Compound  Space group  Theory  Result
GaGeTe  C2/m  r2SCAN+rVV10+SOC  volume of the unit cell (Z = 4) 332.3 Å³
indium monoarsenide (InAs)  #36  PET-OMat-S (machine-learned potential)  volume of the unit cell 237.5 Å³; number of atoms in the cell 8